First-principles data

Calculations on a nearest-neighbor Y_Hf–W_Hf pair in monoclinic hafnia in #14 with HSE (remark: some electrons of W_Hf(-3) may be the host's own) yield an E_bind (energy released on pairing) for EF at the CBM of -0.46 eV.